formula & space group & method & remark & result \\
\hline
Ti₄CN₃ & P2/m, no. 10 & BEEF-vdW & - & unit cell volume 78.44 Å³; number of atoms in the cell 8 \\
Sc₂O₃ & C2/m, no. 12 & r²SCAN & - & unit cell volume 240.5 Å³; number of atoms in the cell 20; volume per atom 12.02 Å³ \\
AsNO & I2₁2₁2₁, no. 24 & PBEsol+D3 & - & unit cell volume (Z = 4) 171.4 Å³ \\
1T-TiLiSe₂ & - & GGA-PBEsol & - & unit cell volume (4 atoms) 71.02 Å³; volume per atom 17.76 Å³ \\
MoW₂Si₆ & C222, no. 21 & GGA-PBE & - & unit cell volume 244.7 Å³; number of atoms in the cell 18 \\
RhCaSi₄ & C2/m, no. 12 & r²SCAN & - & unit cell volume (24 atoms) 426.2 Å³ \\
In₄LaCa₃ & R-3m, no. 166 & r²SCAN & - & unit cell volume (hexagonal axes, Z = 3) 698.2 Å³ \\
Hg5Cd5Te2S8 & C2 & r2SCAN+rVV10 & - & unit cell volume (40 atoms) 1076 Å³ \\
Eu₅Si₂Bi₂ & Cmce, no. 64 & PBE+U & - & unit cell volume 1184 Å³; number of formula units Z 4 \\
TiHfOS & R3m, no. 160 & HISS & - & unit cell volume (hexagonal axes) 156.5 Å³; number of atoms in the cell 12; volume per atom 13.04 Å³ \\
SnZn₂Se₄ & I-42m, no. 121 & r2SCAN+rVV10 & - & unit cell volume 352.8 Å³; number of atoms in the cell 14; volume per atom 25.20 Å³ \\
Sn₄GaIn₃Pd₄ & P-43m, no. 215 & r²SCAN & - & unit cell volume (12 atoms) 259.4 Å³ \\
Bi₄Y₂Mg₃ & P-43m, no. 215 & MACE-MPA-0 (machine-learned potential) & - & unit cell volume (9 atoms) 340.6 Å³ \\
AlIn₂AsSb₂ & Imm2, no. 44 & PET-OMAD-S (machine-learned potential) & - & unit cell volume 364.8 Å³; number of atoms in the cell 12 \\
Bi₂Sr₂Se₇ & Imma, no. 74 & r²SCAN & - & unit cell volume (44 atoms) 1353 Å³ \\
Pt3TiTeSe7 & Cm & r2SCAN+D3(BJ) & - & unit cell volume 542.1 Å³; number of formula units Z 2 \\
RbInTe2 & I4/mcm & GGA-PBE & - & unit cell volume (16 atoms) 614.5 Å³; volume per atom 38.41 Å³ \\
Hf₃Sc₂C₄N & R-3m, no. 166 & r²SCAN & - & unit cell volume (hexagonal axes) 370.5 Å³; number of atoms in the cell 30 \\
MnRu5Al4 & P4/mmm & r²SCAN & - & unit cell volume (10 atoms) 132.6 Å³ \\
GaInMg₆Sr & P4mm, no. 99 & GGA-PBEsol & - & unit cell volume 218.3 Å³; number of atoms in the cell 9; volume per atom 24.26 Å³ \\
LiBa₂ZrP₃O₁₂ & P6₃, no. 173 & r²SCAN & - & unit cell volume 547.6 Å³; number of atoms in the cell 38; volume per atom 14.41 Å³ \\
Co₂Ge₃SbO₁₂ & Cmm2, no. 35 & r2SCAN+U & - & unit cell volume (36 atoms) 343.4 Å³; volume per atom 9.540 Å³ \\
Ba2SbNbO6 & Amm2 & MACE-MPA-0 (machine-learned potential) & doubtful: it relaxed to a cell whose proportions differ from the given one's by over 8% & unit cell volume (Z = 2) 320.6 Å³ \\
Ag2SrCdCl6 & R3 & MS1 & - & unit cell volume (hexagonal axes) 806.3 Å³; number of formula units Z 3 \\